| formula | space group | functional | result |
|---|---|---|---|
| NbVC<sub>2</sub> (niobium vanadium carbide) | R-3m | r2SCAN | conventional cell volume (hexagonal axes, Z = 3) 121.3 Å³; volume per atom 10.11 Å³ |
| gamma-InSe | R3m | rVV10 | conventional cell volume (hexagonal axes) 367.8 Å³; number of atoms in the cell 12 |